We ran r2SCAN on hexagonal Ga1 Ti2 [P6_3/mmc] and found that its interband ε2 (0.5 eV) is 42, its interband ε2 (0.75 eV) is 41, its interband ε2 (1 eV) is 26, its interband ε2 (1.25 eV) is 24, its interband ε2 (1.5 eV) is 30 and its interband ε2 (2 eV) is 24. We ran r2SCAN on orthorhombic Ba4 Ga1 Zn3 [Pmm2] and found that its interband ε2 (3 eV) is 6.3 and its interband ε2 (5 eV) is 2.8. We ran r2SCAN on tetragonal Ca4 La1 Pd5 [P4/mmm] and found that its interband ε2 (0.5 eV) is 30, its interband ε2 (0.75 eV) is 41, its interband ε2 (1 eV) is 47, its interband ε2 (1.25 eV) is 34, its interband ε2 (1.5 eV) is 22 and its interband ε2 (2 eV) is 10. When cubic P6 Rh7 Y4 [Im-3m] is calculated with r2SCAN, the interband ε2 (3 eV) is 9.2 and the interband ε2 (5 eV) is 8.6. We ran r2SCAN on MgNi6Sn6 [P6/mmm] and found that its interband ε2 (3 eV) is 15 and its interband ε2 (5 eV) is 11. When RhIrP [F-43m] is calculated with r2SCAN, the interband ε2 (0.5 eV) is 22, the interband ε2 (0.75 eV) is 14, the interband ε2 (1 eV) is 11, the interband ε2 (1.25 eV) is 8.8, the interband ε2 (1.5 eV) is 8.9 and the interband ε2 (2 eV) is 13. When tetragonal Bi1 Ru1 Sc2 [P4/mmm] is calculated with r2SCAN, the interband ε2 (3 eV) is 17 and the interband ε2 (5 eV) is 8.5. When monoclinic Ca1 Sb3 [C2/m] is calculated with r2SCAN+rVV10, the interband ε2 (0.5 eV) is 10, the interband ε2 (0.75 eV) is 12, the interband ε2 (1 eV) is 10, the interband ε2 (1.25 eV) is 17, the interband ε2 (1.5 eV) is 21 and the interband ε2 (2 eV) is 27.